compound	symmetry	method	result
Mg3ZnSe4	Pmn21	r²SCAN	volume of the unit cell 406.6 Å³; number of formula units Z 2
HoCrO4Cl	#12	r2SCAN+rVV10	unit cell volume (Z = 4) 435.1 Å³; volume per atom 15.54 Å³
alpha-cristobalite SiO2	P41212	HSE	unit-cell volume (Z = 4) 182.5 Å³
Ca4MnSe5	#166	r2SCAN+rVV10	unit-cell volume (hexagonal axes, 60 atoms) 1472 Å³
GeSi4	#166	optB88-vdW	cell volume V (hexagonal axes) 631.3 Å³; number of atoms in the cell 30
Mn3SiC	#63	r²SCAN	unit cell volume 218.0 Å³; number of formula units Z 4
Sc4Ga2N	#139	GGA-PBEsol	conventional cell volume (14 atoms) 254.4 Å³
Mg4Nb2O9	P-3c1	r²SCAN	unit-cell volume 322.8 Å³; number of atoms in the cell 30
Ga3AlN4	#8	PET-MAD-S 1.6 (machine-learned potential)	unit cell volume 178.1 Å³; number of formula units Z 2
Bi2O2Se	#139	LDA	conventional cell volume (Z = 2) 181.3 Å³; volume per atom 18.13 Å³
PbZr3O2	#194	r²SCAN	conventional cell volume 191.3 Å³; number of atoms in the cell 12
ZrTiZn	#123	r²SCAN	unit cell volume (6 atoms) 109.4 Å³